First-principles data

We ran HSE03 on Mn13CoIr2 [P4/mmm] (remark: doubtful: it relaxed to a cell whose proportions differ from the given one's by over 8%; another spin order may be lower) and found that its total spin moment is 58.27 μB per formula unit.